Calculated properties

1. CaLaCu$_{4}$ [No. 71]: r2SCAN median phonon energy weighted by contribution to the resistivity at 77 K 9.4 meV
2. Sc5Co4Si10 [P4/mbm]: PBEsol median phonon energy weighted by contribution to the resistivity at 77 K 16 meV
3. HfTiN$_{2}$ [No. 123]: PBEsol with spin–orbit coupling median phonon energy weighted by contribution to the resistivity at 77 K 19 meV
4. CaGa [No. 63]: r2SCAN median phonon energy weighted by contribution to the resistivity at 77 K 6.5 meV
5. ZrGeSb [No. 129]: PBEsol with spin–orbit coupling median phonon energy weighted by contribution to the resistivity at 77 K 15 meV
6. L21 YAu$_{2}$In: PBEsol with spin–orbit coupling median phonon energy weighted by contribution to the resistivity at 77 K 4.1 meV
7. HoB12 [Fm-3m]: r2SCAN median phonon energy weighted by contribution to the resistivity at 77 K 16 meV
8. 1H-CaAlSi [No. 187]: r2SCAN median phonon energy weighted by contribution to the resistivity at 77 K 7.7 meV
9. BaPdSn$_{3}$ [No. 107]: PBEsol with spin–orbit coupling median phonon energy weighted by contribution to the resistivity at 77 K 9.4 meV
10. Mg3RhAu2In3 [P-62m]: r2SCAN median phonon energy weighted by contribution to the resistivity at 77 K 6.6 meV
11. LaAu$_{2}$ [No. 191]: r2SCAN median phonon energy weighted by contribution to the resistivity at 77 K 5.3 meV
12. Ta$_{6}$RhIr [No. 200]: PBEsol with spin–orbit coupling median phonon energy weighted by contribution to the resistivity at 77 K 15 meV